With HSE06, we obtain for Li2BiTaO6 [P2/c] a calculated minimum direct energy gap of 3.18 eV and a calculated E_g^SOC of 3.22 eV. With r2SCAN+U, we obtain for MgFeSi2O6 [C2/c] a mean Bader effective charge Q_B of Mg of 1.77 e, a mean Bader effective charge Q_B of Fe of 1.52 e, a mean Bader effective charge Q_B of Si of 3.32 e and a mean Bader effective charge Q_B of O of -1.66 e. With r2SCAN+rVV10 with HSE06 band edges, we obtain for Te on Sb's site in SbAs3Se6 [P21/m] (in the growth that favours it most) a midgap formation energy of 0.27 eV. Calculations on Al3NiY3Ge2 [P-62m, no. 189] with r2SCAN yield an ω_p (E ∥ a) of 3.4 eV and a ħω_p,c of 2.8 eV. With rVV10, we obtain for ordered SbSeBr0.25Cl0.75 [P3m1, no. 156] a ΔE_f of -0.61 eV per atom. With r2SCAN+rVV10, we obtain for BeCsCl3 [C2/m, no. 12] a √⟨u_a²⟩ of Cs at 298 K of 0.167 Å, a b-axis RMS displacement of Cs at 298 K of 0.172 Å, a u_rms of Cs along c at 298 K of 0.163 Å, a √⟨u_a²⟩ of Be at 298 K of 0.154 Å, a b-axis RMS displacement of Be at 298 K of 0.137 Å and a u_rms of Be along c at 298 K of 0.160 Å. Calculations on a-Sr0.8Al0.2O1.1/Si3Ge with dielectric-dependent PBE0 (remark: a learned potential made the glass; this method failed its lab check) yield a calculated E_g,ins of 4.972 eV. Calculations on ThNI [Pmmn, no. 59] with HSE06 yield a calculated minimum direct energy gap of 3.81 eV.